NiPRh in P4/nmm
functional: DFT (PBEsol)
volume of the unit cell: 70.09 Å³
number of atoms in the cell: 6

rock salt indium(III) nitride
functional: DFT (PBE)
volume of the unit cell: 103.7 Å³
number of atoms in the cell: 8

GaNi4Y4 in C2/m
functional: DFT (PBEsol)
volume of the unit cell (18 atoms): 334.9 Å³

F6Fr2MgNa in Fm-3m
functional: r2SCAN meta-GGA
volume of the unit cell (40 atoms): 670.0 Å³

HfO6PbSr2 in Fm-3m
functional: SevenNet-l3i5 (machine-learned potential)
volume of the unit cell (40 atoms): 596.1 Å³

Ba2InOSr in P4/mmm
functional: LAK
volume of the unit cell: 166.2 Å³
number of formula units Z: 1

F5RbSn2 in Imm2
functional: r²SCAN+rVV10
volume of the unit cell: 283.5 Å³
number of atoms in the cell: 16

GeHf2O8Zr in Pmm2
functional: DFT (PBEsol)
volume of the unit cell (Z = 1): 128.6 Å³
volume per atom: 10.72 Å³

Cu2O4Sc in P4_2/mmc
functional: r2SCAN meta-GGA
volume of the unit cell (Z = 2): 151.5 Å³

LuFe2B2 in I4/mmm
functional: r2SCAN meta-GGA
volume of the unit cell: 110.1 Å³
number of formula units Z: 2

Ag2FeSiS4 in Pc
functional: r2SCAN meta-GGA
volume of the unit cell (16 atoms): 333.3 Å³

B6MnO18Sr6Y in P-1
functional: r²SCAN+U
volume of the unit cell (32 atoms): 394.6 Å³

Ge4Rh in P3_121
functional: PET-OMat-S (machine-learned potential)
volume of the unit cell: 269.5 Å³
number of atoms in the cell: 15

H2INa in P2_1/m
functional: rVV10
volume of the unit cell (8 atoms): 186.6 Å³

B2 thallium(I) chloride
functional: DFT (PBE)
volume of the unit cell: 58.74 Å³
number of formula units Z: 1

CoFe3Sc2 in R-3m
functional: r2SCAN meta-GGA
volume of the unit cell (hexagonal axes, Z = 3): 260.6 Å³

NbP2Ta in Imm2
functional: DFT (PBE)
volume of the unit cell: 127.6 Å³
number of formula units Z: 2

Al2As3In in P3m1
functional: PBE+D3
volume of the unit cell (6 atoms): 149.4 Å³
volume per atom: 24.91 Å³

NiZnTe2 in R3m
functional: DFT (PBEsol)
volume of the unit cell (hexagonal axes): 298.0 Å³
number of formula units Z: 3
volume per atom: 24.84 Å³

Mn2NiPt in Cmmm
functional: DFT (PBEsol)
volume of the unit cell: 106.3 Å³
number of atoms in the cell: 8

Heusler Co2GeMn
functional: MACE-MPA-0 (machine-learned potential)
volume of the unit cell (Z = 4): 188.8 Å³
volume per atom: 11.80 Å³

Sr3HfNb2O9 in Cmmm
functional: MACE-MPA-0 (machine-learned potential)
volume of the unit cell (30 atoms): 414.9 Å³

CrFe6Mo2Si3 in Immm
functional: DFT (PBEsol)
volume of the unit cell (24 atoms): 271.6 Å³

MnRh3 in Cmmm
functional: r2SCAN meta-GGA
volume of the unit cell: 110.0 Å³
number of atoms in the cell: 8

B4MoNbTa2 in Amm2
functional: r²SCAN+D3(BJ)
volume of the unit cell: 174.4 Å³
number of atoms in the cell: 16
volume per atom: 10.90 Å³

Bi2BrClS2 in Pmm2
functional: r²SCAN+rVV10
volume of the unit cell (6 atoms): 174.2 Å³
volume per atom: 29.04 Å³

As2CaCu4 in P4_2/mnm
functional: DFT (PBEsol)
volume of the unit cell (14 atoms): 211.3 Å³
volume per atom: 15.09 Å³

GaLiPtZr in F-43m
functional: DFT (PBEsol)
volume of the unit cell (Z = 4): 246.6 Å³
volume per atom: 15.41 Å³

F6MgPb2 in Aea2
functional: DFT (PBE)
volume of the unit cell (Z = 4): 538.2 Å³
volume per atom: 14.95 Å³

AsBi4Ga4In in R3m
functional: r2SCAN meta-GGA
volume of the unit cell (hexagonal axes): 941.6 Å³
number of formula units Z: 3

L12 ScAl3 in Pm-3m
functional: r2SCAN meta-GGA
volume of the unit cell (4 atoms): 68.34 Å³

Ca6S5Se in C2/m
functional: PET-OMAD-S (machine-learned potential)
volume of the unit cell: 547.2 Å³
number of atoms in the cell: 24